First-principles data

At the r²SCAN+SOC level, holes in CaS2O3·6H2O in P-1 (remark: The holes are so heavy that they may hop rather than move in bands, which the calculation assumes) shows a maximum PF/τ at 300 K of 1.8 ×10¹⁰ W/(m K² s), a maximum PF/τ at 600 K of 1.6 ×10¹⁰ W/(m K² s) and a maximum PF/τ at 900 K of 1.4 ×10¹⁰ W/(m K² s).
At the HSE06+SOC level, valence-band holes in alpha-zinc pyrovanadate shows a maximum PF/τ at 300 K of 10 ×10¹⁰ W/(m K² s), a maximum PF/τ at 600 K of 18 ×10¹⁰ W/(m K² s) and a maximum PF/τ at 900 K of 20 ×10¹⁰ W/(m K² s).
At the r²SCAN+SOC level, valence-band holes in Cd2Sn2Sb3P in C2, #5 (remark: The undoped crystal's own electrons and holes change the coefficient by 10 μV/K or more up to 10¹⁸ per cm³ at 300 K, up to 10¹⁹ at 600 K and up to 10²⁰ at 900 K, and the second set's often at heavier doping and lower temperature too. Those values, of which some even have their sign reversed, hang on the gap, and on giving electrons and holes the same relaxation time. r2SCAN usually makes a gap too narrow. HSE06 gives these bands a gap of 0.26 eV) shows a maximum PF/τ at 300 K of 4.6 ×10¹⁰ W/(m K² s), a maximum PF/τ at 600 K of 18 ×10¹⁰ W/(m K² s) and a maximum PF/τ at 900 K of 35 ×10¹⁰ W/(m K² s).
According to r²SCAN+SOC, valence-band holes in discandium trisulfide (Sc2S3) in C2/m, #12 has a largest ratio of power factor to scattering time at 300 K with a thermopower of at least 100 μV/K in magnitude of 7.6 ×10¹⁰ W/(m K² s).
At the r²SCAN+SOC level, valence-band holes in HfSeS in P3m1, #156 (remark: The undoped crystal's own electrons and holes change the coefficient by 10 μV/K or more up to 10¹⁸ per cm³ at 900 K, and the second set's often at heavier doping and lower temperature too. Those values hang on the gap, and on giving electrons and holes the same relaxation time. r2SCAN usually makes a gap too narrow. HSE06 gives these bands a gap of 1.28 eV) shows a largest ratio of power factor to scattering time at 300 K with a thermopower of at least 100 μV/K in magnitude of 6.7 ×10¹⁰ W/(m K² s).
According to HSE06+SOC, electron carriers in cadmium monoxide (CdO) in F-43m, #216 has a maximum PF/τ at 300 K of 1.5 ×10¹⁰ W/(m K² s), a maximum PF/τ at 600 K of 4.3 ×10¹⁰ W/(m K² s) and a maximum PF/τ at 900 K of 7.8 ×10¹⁰ W/(m K² s).
According to HSE06+SOC, electron carriers in calcium magnesium tungstate (Ca2MgWO6) in P2_1/c, #14 has a maximum PF/τ at 300 K of 11 ×10¹⁰ W/(m K² s), a maximum PF/τ at 600 K of 21 ×10¹⁰ W/(m K² s) and a maximum PF/τ at 900 K of 24 ×10¹⁰ W/(m K² s).
At the r²SCAN+SOC level, electron carriers in lautite (CuAsS) in Pnma, #62 (remark: The undoped crystal's own electrons and holes change the coefficient by 10 μV/K or more up to 10¹⁹ per cm³ at 300 K, up to 10²⁰ at 600 K and up to 10²⁰ at 900 K, and the second set's often at heavier doping and lower temperature too. Those values hang on the overlap, and on giving electrons and holes the same relaxation time. r2SCAN can close a real gap. HSE06 gives these bands a gap of 0.57 eV) shows a largest ratio of power factor to scattering time at 300 K with a thermopower of at least 100 μV/K in magnitude of 14 ×10¹⁰ W/(m K² s).